Calculated properties

r²SCAN predicts that CsBaMnCrN4 [Pbcm] has a magnetic moment of 0.00 μB per formula unit.
r²SCAN gives Ni3Bi2S2 [C2/c] a magnetic moment of 0.00 μB per formula unit.
r²SCAN predicts that Zn6O5F2 [I-4m2] has a magnetic moment of 0.00 μB per formula unit.
r²SCAN gives CaZr$_{27}$Ti$_{26}$C$_{54}$ [P-1] a magnetic moment of 0.00 μB per formula unit.
r²SCAN gives spinel MnIn$_{2}$O$_{4}$ a magnetic moment of 0.00 μB per formula unit.
AM05 gives Mo$_{3}$CrN$_{4}$ [C2/m] a magnetic moment of 0.00 μB per formula unit.
r²SCAN predicts that BaMnS$_{3}$ [C2/c] has a magnetic moment of 0.00 μB per formula unit.
r²SCAN gives Li$_{2}$MgPt [F-43m] a magnetic moment of 0.00 μB per formula unit.
r²SCAN gives tetragonal dimanganese boride [I4/mcm] a magnetic moment of 0.07 μB per formula unit.
r²SCAN gives In$_{3}$O$_{4}$ [Fd-3m] a magnetic moment of 0.00 μB per formula unit.
r2SCAN+U+rVV10 predicts that Sr$_{3}$Fe$_{2}$O$_{5}$ [Immm] has a magnetic moment of 0.00 μB per formula unit.
r²SCAN gives GaVTe$_{4}$ [P2/m] a magnetic moment of 0.00 μB per formula unit.
HSEsol gives KLiMg$_{2}$Sb$_{2}$ [P-3m1] a magnetic moment of 0.00 μB per formula unit.
r2SCAN+rVV10 predicts that Ta3MoS8 [Cm] has a magnetic moment of 0.00 μB per formula unit.
r²SCAN gives CeMoIr$_{4}$Si$_{2}$ [Immm] a magnetic moment of 0.00 μB per formula unit.
r²SCAN gives SrCaGa$_{4}$I$_{8}$ [I-4] a magnetic moment of 0.00 μB per formula unit.
HSE06 predicts that TlCu$_{9}$MgMnSb$_{4}$S$_{13}$ [C2] has a magnetic moment of 5.00 μB per formula unit.
GGA-PBE gives the Sm-Pt-In compound SmPt2In [#194] (remark: 4f moments left out) a magnetic moment of 0.00 μB per formula unit.
HSE06 gives Cs$_{2}$SnP$_{2}$ [Ibam] a magnetic moment of 0.00 μB per formula unit.
r2SCAN+rVV10 gives K$_{2}$H$_{2}$S$_{3}$O$_{11}$ [C2] a magnetic moment of 0.00 μB per formula unit.
r²SCAN predicts that Li$_{5}$In$_{4}$ [P-3m1] has a magnetic moment of 0.00 μB per formula unit.
HSE06 predicts that rocksalt calcium sulfide [Fm-3m] has a magnetic moment of 0.00 μB per formula unit.
r²SCAN predicts that CsCl-type YIr (remark: the magnetic order is undecided) has a magnetic moment of 0.00 μB per formula unit.
r2SCAN+rVV10 predicts that Li$_{2}$Be$_{2}$SiAs [P4mm] has a magnetic moment of 0.00 μB per formula unit.